Computed values

## half-Heusler LiMgBi
r2SCAN with spin-orbit coupling results
r²SCAN spin-splitting energy ΔE at the CBM: 0.000 meV
VB-edge spin splitting Δ_v from r2SCAN: 0.000 meV
split-off energy Δ_0 at the VBM in r²SCAN: 2.065 eV
CBM k-linear spin-splitting strength (r2SCAN+SOC): 0.00 eV Å
valley splitting at the valence band maximum (r2SCAN): 0.000 meV